Calculated properties

r²SCAN gives tetragonal CuAu$_6$ (P4/mmm, No. 123) an interband ε2 (3 eV) of 7.5 and an interband ε2 (5 eV) of 4.8.

r2SCAN+U+rVV10 gives triclinic Tl$_3$Fe$_2$I$_8$ (P1, No. 1) a Curie Weiss temperature of -31 K.

r²SCAN predicts that tetragonal NbV$_2$Rh (P4$_2$/mmc, No. 131) has a mean Bader basin volume (Nb) of 14.4 Å³, a mean Bader basin volume (V) of 11.7 Å³ and a mean Bader basin volume (Rh) of 21.0 Å³.

r²SCAN gives Zintl phase NaTl a shear modulus of 8.3 GPa, a Young's modulus of 22.4 GPa, a Poisson ratio of 0.34, a density of 7.19 g/cm³, a hydrostatic bulk modulus of 23.8 GPa and a universal anisotropy index of 7.9.

r²SCAN predicts that hexagonal Mn$_2$Cu$_3$Sb$_4$ (P6$_3$/mmc, No. 194) has a states at the Fermi level of 0.27 per eV per atom.

r2SCAN+rVV10 gives tetragonal Cs$_2$HgO$_2$ (I4/mmm, No. 139) (at 300 K) a lattice thermal conductivity (a) of 1.3 W/(m K), a lattice thermal conductivity (b) of 1.3 W/(m K) and a lattice thermal conductivity (c) of 2.3 W/(m K).

r2SCAN+rVV10 shifted to the HSE06 gap predicts that monoclinic NpSe$_2$I$_2$ (C2/m, No. 12) has a refractive index at long wavelengths of 2.47, an electronic permittivity of 6.08, a refractive index at 589 nm of 2.67, a birefringence at long wavelengths of 0.203, a birefringence at 589 nm of 0.651 and an onset of direct absorption at 1 per μm of 1.69 eV.

r²SCAN predicts that intermetallic UPd5Ag2 (#139) has a largest atomic moment of 1.84 μB, a magnetisation of 0.00 T, a size of the spin polarisation at Fermi level of 0.00 % and a lead of parallel spins over the best other order of -5 meV per magnetic atom.